{"formula": "SrIrFeGe₂", "sg": "F222", "xc": "SevenNet-l3i5 (machine-learned potential)", "maximum zone-centre phonon frequency ω_max of the modelled cell [1/cm]": 248.6}
{"formula": "Ti₆ZnAs₂", "sg": "P6̄2m", "xc": "r2SCAN", "ε′(633 nm)": -0.68, "ε2 at 633 nm": 21}
{"formula": "Fe₅Rh", "sg": "C2/m", "xc": "r2SCAN", "remark": "metallic, and in good metals electrons carry most of the heat", "bulk-to-shear modulus ratio": 2.19, "longitudinal wave velocity [km/s]": 5.98, "S-wave velocity VS [km/s]": 3.19, "Debye-averaged speed of sound [km/s]": 3.56, "Debye temperature TD [K]": 459, "theoretical minimum κL [W/m·K]": 1.3}
{"formula": "Fm3̄m YSb(100) on Immm RbO(001)", "xc": "r2SCAN+rVV10", "shortest film–substrate distance [Å]": 3.74, "interfacial dipole [eV]": 2.76}
{"formula": "Mn₄NiIrAl₂", "sg": "P4̄m2", "xc": "r2SCAN", "magnitude of the Al quadrupole coupling constant [MHz]": 3.07, "Al NQR frequency ν_NQR (highest line) [MHz]": 0.863}
{"formula": "K₃U₂NpO₉", "sg": "P3̄m1", "xc": "r2SCAN", "conduction-band density-of-states effective mass [mₑ]": 11, "effective density of states for electrons at T = 300 K [cm⁻³]": 8.6e+20, "E(next same-spin CB) − E(lowest CB) [eV]": 0.11, "m*_DOS,h [mₑ]": 33, "valence band effective density of states Nv at 300 K [cm⁻³]": 4.7e+21, "ΔE to next VB (same spin) [eV]": 0.00}
{"formula": "MgCoTi(AsO₄)₃", "sg": "R3c", "xc": "Boltzmann equation in r2SCAN+U", "remark": "without scattering by spins", "lattice thermal conductivity anisotropy κ_max/κ_min at 300 K (r2SCAN+U, BTE)": 1.05, "lowest directional κL at 300 K (r2SCAN+U, phonon BTE) [W/m·K]": 2.35, "r2SCAN+U direction-averaged lattice thermal conductivity κL at 300 K [W/m·K]": 2.39}
{"formula": "KCrHfS₄", "sg": "P2/m", "xc": "HSE06", "calculated E_gap [eV]": 2.20}
{"formula": "TaRuNiCu", "sg": "I4̄m2", "xc": "r2SCAN-L", "calculated E_gap [eV]": 0.00}
{"formula": "PdAu2Al2", "sg": "Cmc21", "xc": "r2SCAN", "bulk modulus B0 [GPa]": 136}
{"formula": "RuIrAu₂", "sg": "I4̄m2", "xc": "r2SCAN", "remark": "without LO-TO splitting", "highest optical phonon frequency at Γ [1/cm]": 189}
{"formula": "BaNbP2O8", "sg": "C2/m", "case": "+1.5% uniaxial strain along [100]", "xc": "r2SCAN", "longest center-to-vertex distance in the P coordination polyhedron [Å]": 1.550, "average lateral strain [%]": -0.243}
{"formula": "C₁₃H₁₂N₂O", "sg": "P1̄", "xc": "r2SCAN+rVV10", "elastic stiffness constant C45 [GPa]": 0.8, "elastic stiffness constant C46 [GPa]": 0.3, "elastic stiffness constant C56 [GPa]": 0.8}
{"formula": "zinc orthotitanate", "sg": "P4₃22", "case": "bismuth substitutional on zinc (Bi_Zn) (6-fold site), 1 in 8", "xc": "PBEsol+U", "total spin moment per cell [μB]": 1, "max. atomic spin moment ms [μB]": 0.739}
{"formula": "Y3TaO7", "sg": "C2221", "case": "Fe on Ta's site", "xc": "HSE06", "E(-3/-2) - E_VBM [eV]": 3.70, "E_CBM - E(-3/-2) [eV]": 1.44}
{"formula": "Nb3Ag", "sg": "Cmmm", "xc": "r2SCAN", "L* value": 84, "CIE 1976 a* coordinate": -1, "CIELAB b*": 6, "chroma C*": 6}
{"formula": "cristobalite-type boron arsenate", "case": "arsenic self-interstitial (Asᵢ), in the growth that favours it most", "xc": "r2SCAN with HSE06 band edges", "defect formation energy at the valence band maximum (q = -1) [eV]": 8.99}
{"formula": "Ca₃Al₂P₄", "sg": "C2/c", "xc": "r2SCAN+rVV10", "calculated E_gap [eV]": 1.50}
{"formula": "Ba₃GeO₄", "sg": "Pnma", "xc": "r2SCAN", "magnetic moment per atom [μB/atom]": 0.00}
{"formula": "Sc₂RuAuC", "sg": "P4/mmm", "xc": "r2SCAN", "average Bader volume of Sc [Å^3]": 10.3, "average Bader volume of Ru [Å^3]": 19.1, "average Bader volume of Au [Å^3]": 28.3, "average Bader volume of C [Å^3]": 11.8}
{"formula": "Y₄NiGa₃", "sg": "Pmm2", "xc": "r2SCAN", "magnetic moment per atom [μB/atom]": 0.04}
{"formula": "B-type AlP3O9", "sg": "P21/c", "case": "(100) surface, ending in 2 O over Al", "xc": "r2SCAN", "offset of occupied surface levels above the VB edge [eV]": 0.91, "energy separation of unfilled surface states below the conduction-band bottom [eV]": 0.97, "direction-averaged surface stress (tensile positive) [N/m]": 1.6}
{"formula": "Ge₃C₂", "sg": "I4̄m2", "case": "at 6 GPa", "xc": "GFN1-xTB (tight binding)", "average volume per atom [A^3/atom]": 14.2}
{"formula": "KGdO₂", "sg": "R3̄m", "xc": "r2SCAN", "average K Bader charge [e]": 0.81, "average Gd Bader charge [e]": 2.07, "average O Bader charge [e]": -1.44}
{"formula": "Zr₂NiP₂(0001)", "sg": "P6₃/mmc", "case": "NiP termination above Zr", "xc": "r2SCAN", "work function φ [eV]": 5.03}
{"formula": "monoclinic ZrO2", "sg": "P21/c", "case": "C on O's site next to interstitial F", "xc": "PBE0", "remark": "C_O–F_i(0) can rearrange into a lower defect; the host may rearrange around C_O–F_i(0); C_O–F_i can rearrange into a lower defect; F_i can rearrange into a lower defect", "Eb (C_O⁺¹ + Fᵢ⁻¹ -> (C_O–Fᵢ)⁰, positive means attraction) [eV]": 1.89}
{"formula": "K₂TlFeF₆", "sg": "P2₁/c", "xc": "HSE06", "maximum absolute local magnetic moment on Fe (atomic-sphere integration) [μB]": 4.12}
{"formula": "Rb₂MgH₄", "sg": "I4/mmm", "case": "wavelength: 248, thickness: 2000, diameter: 50, bias: 3, gap: HSE06, bands: semilocal, shift: 0.27", "xc": "HSE06, with r2SCAN's spin-orbit correction and a shift set by hand", "remark": "with an input set by hand", "calculated photodiode band gap [eV]": 4.55}
{"formula": "Ca2Pd3AgSb4", "sg": "P-4m2", "xc": "r2SCAN", "bare plasma frequency ωpl [eV]": 3.85, "root-mean-square Fermi velocity [×10⁵ m/s]": 6.49, "resistivity–mean free path product (ρλ) [×10⁻¹⁶ Ω m²]": 22.7, "minimum plasma frequency [eV]": 3.23, "ωp,max [eV]": 4.13, "electrical resistivity times electron mean free path (ρ·λ) for transport along the best axis [×10⁻¹⁶ Ω m²]": 19.5}
{"formula": "Y₈P₃Se₄S", "sg": "R3̄m", "xc": "r2SCAN", "reflectance dip wavelength [nm]": 550, "reflectance at the dip [%]": 9}
{"formula": "MgNbVO₂F₈", "sg": "Cm", "case": "+3.6% uniaxial strain along [100], other dimensions held", "xc": "rVV10", "calculated minimum vertical band gap [eV]": 2.608}
{"formula": "CaMnO2", "sg": "R-3m", "xc": "r2SCAN+U", "convex hull distance ΔE_hull [meV per atom]": 23, "density [g/cm³]": 4.30}